According to r²SCAN, potassium tellurate(VI) (space group No. 60) has a cell volume of 446.3 Å³ and a number of atoms in the cell of 28.
According to rev-vdW-DF2, In2TeSe (space group P-6m2) has a cell volume of 264.7 Å³ and a number of atoms in the cell of 8.
According to Stillinger-Weber (force field), Cd2 S2 Se1 Te1 Zn2 (space group No. 40) has a cell volume of 803.5 Å³, a number of formula units Z of 4 and a volume per atom of 25.11 Å³.
At the r²SCAN level, In4 Ta11 (space group No. 10) shows a cell volume (Z = 2) of 561.3 Å³.
According to WC, La1 Pb2 Sn1 (space group No. 123) has a cell volume (Z = 1) of 115.0 Å³.
At the r2SCAN+rVV10 level, As4 Cs6 W1 (space group No. 186) shows a cell volume (22 atoms) of 907.9 Å³ and a volume per atom of 41.27 Å³.
According to HSE, RbIBr2 (space group R-3m) has a cell volume (hexagonal axes) of 668.4 Å³, a number of formula units Z of 3 and a volume per atom of 55.70 Å³.
At the r²SCAN level, C1 N1 Zr3 (space group No. 155) shows a cell volume (hexagonal axes, Z = 6) of 448.7 Å³.
According to r²SCAN, MoZn7 (space group Fm-3m) has a cell volume (Z = 4) of 457.3 Å³ and a volume per atom of 14.29 Å³.
At the r²SCAN level, Li2 O3 Ta1 (space group No. 63) shows a cell volume (144 atoms) of 1322 Å³.
At the GGA-PBE level, Ge1 O8 Si1 Sn2 (space group No. 65) shows a cell volume of 255.7 Å³ and a number of formula units Z of 2.
At the r²SCAN level, Al2 La1 Y4 (space group No. 166) shows a cell volume (hexagonal axes, 21 atoms) of 597.5 Å³ and a volume per atom of 28.45 Å³.